Calculated properties

At the r2SCAN with HSE06 band edges level, the Ru vacancy (VRu) in arsenopyrite-type RuSbS (remark: further charges may be stable) shows a zero-phonon line (ZPL) for hole capture at q = -1 of 0.89 eV, a lattice relaxation energy for hole capture by the -1 charge state of 0.13 eV, an average phonon energy for hole capture in charge state -1 of 28 meV, a lower limit of the Huang-Rhys parameter for hole capture at q = -1 of 4.5, a classical barrier ΔEb for non-radiative hole capture in the -1 charge state of 1.18 eV and an Eem (radiative h⁺ capture, initial charge -1) of 0.77 eV.
According to r2SCAN+rVV10, AsOF3 (#1) has a B0 of 21 GPa.
According to r2SCAN meta-GGA, NaPdHg (#74) has an Im ε_inter at ħω = 0.5 eV of 39, an Im ε_inter at ħω = 0.75 eV of 20, an Im ε_inter at ħω = 1 eV of 17, an Im ε_inter at ħω = 1.25 eV of 23, an Im ε_inter at ħω = 1.5 eV of 25 and an Im ε_inter at ħω = 2 eV of 13.
At the r2SCAN meta-GGA level, ZnGa5O8 (#216) shows an elastic constant C11 of 261 GPa, an elastic constant C12 of 153 GPa and an elastic constant C44 of 84.6 GPa.